First-principles data

| Compound | Space group | Case | Method | Remark | Result |
|---|---|---|---|---|---|
| Bi6SeO12 | R-3 | O vacancy, site 18f at 0.04 0.16 0.89, in equilibrium with the phases into which the crystal would decompose | r2SCAN with HSE06 band edges | further charges may be stable | formation energy with Fermi level at valence band top (charge +2) -2.22 eV; formation energy with Fermi level at valence band top (charge +1) -0.51 eV; formation energy with Fermi level at valence band top (charge 0) 0.11 eV |
| antiperovskite Ca₃BiN | - | La-for-Ca substitution (La_Ca), at the defect's most favorable μ limit | r2SCAN with HSE06 band edges | - | formation energy with Fermi level at valence band top (charge +1) -0.90 eV; formation energy with Fermi level at valence band top (charge 0) 0.15 eV |
| tetragonal CdZnGe₂P₄ | I4̄, #82 | Tm-for-Cd substitution (Tm_Cd), at the defect's most favorable μ limit | r2SCAN with HSE06 band edges | - | formation energy with Fermi level at valence band top (charge +1) 1.06 eV; formation energy with Fermi level at valence band top (charge 0) 2.75 eV; formation energy with Fermi level at valence band top (charge -1) 4.69 eV; formation energy with Fermi level at valence band top (charge -2) 6.71 eV; formation energy with Fermi level at valence band top (charge -3) 8.80 eV |
| beta-Sr2SiO4 | P21/c | O vacancy, site 4e at 0.15 0.68 0.64, in the growth that favours it most | r2SCAN with HSE06 band edges | further charges may be stable | formation energy with Fermi level at valence band top (charge +2) -6.00 eV; formation energy with Fermi level at valence band top (charge +1) -2.23 eV; formation energy with Fermi level at valence band top (charge 0) 0.94 eV |
| monoclinic Sr₂Bi₂O₅ | P2₁/m, #11 | missing Bi atom (v_Bi), 2e position (0.62, 0.25, 0.04), grown under conditions most conducive to this defect | r2SCAN with HSE06 band edges | - | formation energy with Fermi level at valence band top (charge +2) 1.31 eV; formation energy with Fermi level at valence band top (charge +1) 1.66 eV; formation energy with Fermi level at valence band top (charge 0) 2.64 eV; formation energy with Fermi level at valence band top (charge -1) 4.29 eV; formation energy with Fermi level at valence band top (charge -2) 7.34 eV |
| beta-RbNdMo₂O₈ | - | missing Nd atom (v_Nd), at the defect's most favorable μ limit | r2SCAN with HSE06 band edges | further charges may be stable | formation energy with Fermi level at valence band top (charge +1) 4.29 eV; formation energy with Fermi level at valence band top (charge 0) 5.12 eV; formation energy with Fermi level at valence band top (charge -1) 7.35 eV; formation energy with Fermi level at valence band top (charge -2) 9.86 eV; formation energy with Fermi level at valence band top (charge -3) 12.40 eV |
| monoclinic Sr₃CaHf₄O₁₂ | Pm, #6 | Li-for-Sr substitution (Li_Sr), 1a site (0.48, 0, 0.51), most favorable growth conditions for the defect | r2SCAN with HSE06 band edges | - | formation energy with Fermi level at valence band top (charge +1) 1.70 eV; formation energy with Fermi level at valence band top (charge 0) 2.23 eV; formation energy with Fermi level at valence band top (charge -1) 3.09 eV |
| orthorhombic CdZn₄Se₄S | Imm2, #44 | F-for-Se substitution (F_Se), 4d site at (0, 0.3, 0.27), at the chemical potential limit giving the lowest defect formation energy | r2SCAN with HSE06 band edges | - | formation energy with Fermi level at valence band top (charge +1) -0.15 eV; formation energy with Fermi level at valence band top (charge -1) 3.90 eV |
| cubic Y₃Au₃Bi₄ | I4̄3d, #220 | missing Bi atom (v_Bi), at the defect's most favorable μ limit | r2SCAN+rVV10 with HSE06 band edges | - | formation energy with Fermi level at valence band top (charge +3) 1.81 eV; formation energy with Fermi level at valence band top (charge +1) 1.78 eV; formation energy with Fermi level at valence band top (charge 0) 2.26 eV; formation energy with Fermi level at valence band top (charge -1) 2.81 eV; formation energy with Fermi level at valence band top (charge -3) 4.45 eV |
| orthorhombic CaPdP₂O₇ | Imma, #74 | Y-for-Ca substitution (Y_Ca), at the defect's most favorable μ limit | r2SCAN with HSE06 band edges | - | formation energy with Fermi level at valence band top (charge +1) 0.01 eV; formation energy with Fermi level at valence band top (charge 0) 2.10 eV |
| rhombohedral KScO₂ | R3̄m, #166 | Ba-for-K substitution (Ba_K), at the defect's most favorable μ limit | r2SCAN with HSE06 band edges | further charges may be stable | formation energy with Fermi level at valence band top (charge +1) -2.71 eV |
| ZnTe | F-43m | Te on Zn's site, in the growth that favours it most | r2SCAN+rVV10 with HSE06 band edges | - | formation energy with Fermi level at valence band top (charge +2) 1.08 eV; formation energy with Fermi level at valence band top (charge +1) 1.19 eV; formation energy with Fermi level at valence band top (charge 0) 1.85 eV; formation energy with Fermi level at valence band top (charge -1) 3.07 eV; formation energy with Fermi level at valence band top (charge -2) 4.55 eV |
| Bi6ZnO7(PO4)2 | C2 | interstitial Bi, in the growth that favours it most | r2SCAN with HSE06 band edges | further charges may be stable | formation energy with Fermi level at valence band top (charge +3) -4.42 eV; formation energy with Fermi level at valence band top (charge +2) -2.08 eV; formation energy with Fermi level at valence band top (charge +1) 1.00 eV |
| triclinic ordered Hf₀.₇₅Zr₀.₂₅O₂ | P1̄, #2 | Hf self-interstitial (Hfᵢ), at the defect's most favorable μ limit | r2SCAN with HSE06 band edges | - | formation energy with Fermi level at valence band top (charge +4) -10.18 eV; formation energy with Fermi level at valence band top (charge +3) -6.89 eV |
| hexagonal La₃ZnGaSe₇ | P6₃, #173 | Si-for-Ga substitution (Si_Ga), at the defect's most favorable μ limit | r2SCAN+rVV10 with HSE06 band edges | further charges may be stable | formation energy with Fermi level at valence band top (charge +1) -0.96 eV |
| orthorhombic C₆H₇BrO₃ | P2₁2₁2₁, #19 | missing H atom (v_H), 4a site (0.18, 0.22, 0.18), in equilibrium with the host's decomposition products | r2SCAN+rVV10 with HSE06 band edges | further charges may be stable | formation energy with Fermi level at valence band top (charge +1) 1.63 eV; formation energy with Fermi level at valence band top (charge 0) 1.93 eV; formation energy with Fermi level at valence band top (charge -1) 5.25 eV |
| tetragonal PdB₂O₄ | I4̄2d, #122 | missing Pd atom (v_Pd), 4a site (0, 0, 0), most favorable growth conditions for the defect | r2SCAN with HSE06 band edges | further charges may be stable | formation energy with Fermi level at valence band top (charge -1) 3.82 eV; formation energy with Fermi level at valence band top (charge -2) 5.08 eV |
| tetragonal KNa₂O(OH) | I4mm, #107 | missing K atom (v_K), at the defect's most favorable μ limit | r2SCAN with HSE06 band edges | further charges may be stable | formation energy with Fermi level at valence band top (charge 0) 0.94 eV; formation energy with Fermi level at valence band top (charge -1) 2.22 eV |
| indium arsenide (InAs) | - | F-for-As substitution (F_As), at the defect's most favorable μ limit | r2SCAN+rVV10 with HSE06 band edges | further charges may be stable | formation energy with Fermi level at valence band top (charge +2) 0.88 eV; formation energy with Fermi level at valence band top (charge 0) 1.47 eV |
| zinc-blende Ge₀.₅Si₀.₅ | - | Sn-for-Ge substitution (Sn_Ge), at the defect's most favorable μ limit | r2SCAN with HSE06 band edges | - | formation energy with Fermi level at valence band top (charge 0) 0.59 eV |
| orthorhombic Ca₂HfO₄ | Pbam, #55 | O self-interstitial (Oᵢ), at the defect's most favorable μ limit | r2SCAN with HSE06 band edges | further charges may be stable | formation energy with Fermi level at valence band top (charge +1) 1.03 eV; formation energy with Fermi level at valence band top (charge 0) 1.98 eV; formation energy with Fermi level at valence band top (charge -1) 4.25 eV; formation energy with Fermi level at valence band top (charge -2) 6.54 eV |
| hexagonal CaCuAs | P6₃/mmc, #194 | H interstitial (Hᵢ), at the defect's most favorable μ limit | r2SCAN with HSE06 band edges | - | formation energy with Fermi level at valence band top (charge 0) 0.89 eV; formation energy with Fermi level at valence band top (charge -1) 0.90 eV |
| orthorhombic Ba₂InGaO₅ | Imma, #74 | missing O atom (v_O), 8g site at (0.25, 0.01, 0.25), under growth conditions most favorable to the defect | r2SCAN with HSE06 band edges | further charges may be stable | formation energy with Fermi level at valence band top (charge +2) -2.79 eV; formation energy with Fermi level at valence band top (charge +1) -0.85 eV; formation energy with Fermi level at valence band top (charge 0) 1.35 eV |
| marcasite iron ditelluride | - | missing Fe atom (v_Fe), at the defect's most favorable μ limit | r2SCAN with HSE06 band edges | further charges may be stable | formation energy with Fermi level at valence band top (charge +2) 1.45 eV; formation energy with Fermi level at valence band top (charge -1) 1.27 eV; formation energy with Fermi level at valence band top (charge -2) 1.75 eV |
| monoclinic ordered Sc₀.₁₂₅Al₀.₈₇₅N | Cm, #8 | Al-on-N antisite defect (Al_N), 4b (0.03 0.26 0.18), allowed μ_i giving the lowest defect E_form | r2SCAN with HSE06 band edges | further charges may be stable | formation energy with Fermi level at valence band top (charge +4) -4.98 eV; formation energy with Fermi level at valence band top (charge +3) -2.80 eV; formation energy with Fermi level at valence band top (charge +2) -0.05 eV; formation energy with Fermi level at valence band top (charge +1) 3.05 eV; formation energy with Fermi level at valence band top (charge 0) 6.58 eV; formation energy with Fermi level at valence band top (charge -1) 11.72 eV |
| tetragonal beryllium oxide (BeO) | P4₂/mnm, #136 | N-for-O substitution (N_O), at the defect's most favorable μ limit | r2SCAN with HSE06 band edges | - | formation energy with Fermi level at valence band top (charge 0) 2.42 eV; formation energy with Fermi level at valence band top (charge -1) 5.48 eV |
| orthorhombic Cu₂CdGeSe₂S₂ | Fmm2, #42 | Sb-for-Ge substitution (Sb_Ge), at the defect's most favorable μ limit | r2SCAN with HSE06 band edges | - | formation energy with Fermi level at valence band top (charge +1) 0.58 eV; formation energy with Fermi level at valence band top (charge 0) 1.40 eV; formation energy with Fermi level at valence band top (charge -1) 2.58 eV |
| hexagonal Ba₃Sr₃Sb₂N₂ | P6₃/mmc, #194 | missing Sr atom (v_Sr), at the defect's most favorable μ limit | r2SCAN+rVV10 with HSE06 band edges | further charges may be stable | formation energy with Fermi level at valence band top (charge 0) 2.80 eV; formation energy with Fermi level at valence band top (charge -1) 2.81 eV; formation energy with Fermi level at valence band top (charge -2) 2.83 eV |
| monoclinic Mg₂HgTe₃ | Cc, #9 | Dy-for-Hg substitution (Dy_Hg), at the defect's most favorable μ limit | r2SCAN+rVV10 with HSE06 band edges | - | formation energy with Fermi level at valence band top (charge +1) 0.17 eV; formation energy with Fermi level at valence band top (charge -1) 3.45 eV |
| La3CuSiSe7 | P63 | F on Se's site, site 6c at 0.11 0.58 0.73, in the growth that favours it most | r2SCAN+rVV10 with HSE06 band edges | - | formation energy with Fermi level at valence band top (charge +1) 0.11 eV; formation energy with Fermi level at valence band top (charge -1) 3.58 eV |
| orthorhombic IrPTe | Pbca, #61 | missing P atom (v_P), at the defect's most favorable μ limit | r2SCAN with HSE06 band edges | further charges may be stable | formation energy with Fermi level at valence band top (charge +1) 0.93 eV; formation energy with Fermi level at valence band top (charge 0) 1.89 eV; formation energy with Fermi level at valence band top (charge -3) 6.70 eV |
| AgBiSCl2 | Cmcm | interstitial Cl, in the growth that favours it most | r2SCAN with HSE06 band edges | - | formation energy with Fermi level at valence band top (charge +1) 1.25 eV; formation energy with Fermi level at valence band top (charge -1) 2.83 eV |